Computed values

- RhNiGe2 [Pmn21, No. 31]: DFT-r2SCAN states at the Fermi level per eV per atom of its element (Ni 3d) 0.35, states at the Fermi level per eV per atom of its element (Rh 4d) 0.41, states at the Fermi level per eV per atom of its element (Ge 4s) 0.032, states at the Fermi level per eV per atom of its element (Ge 4p) 0.17
- CrMn2B4 [Immm]: DFT-r2SCAN states at the Fermi level per eV per atom of its element (Cr 3d) 1.08, states at the Fermi level per eV per atom of its element (Mn 3d) 0.57, states at the Fermi level per eV per atom of its element (B 2p) 0.083